Calculated properties

Q: What does HSE06 give for CuMg2AlSe4 [I-42m, #121]?
A: The calculated E_g^dir is 2.72 eV and the calculated band gap in the presence of spin-orbit coupling is 2.67 eV.

Task: estimate the HSE06 result for Ac2SeSF2 [P-3m1].
Answer: calculated E_g^dir 3.16 eV, calculated band gap in the presence of spin-orbit coupling 3.01 eV and calculated smallest same-k valence-to-conduction gap with SOC 3.01 eV

Task: estimate the HSE06 result for KNa(HNO3)4(NO3)2 [P1, #1].
Answer: calculated E_g^dir 4.93 eV

Q: What does HSE06 give for Li2MnSiSe4 [Pmn21, #31]?
A: The calculated E_g^dir is 3.33 eV.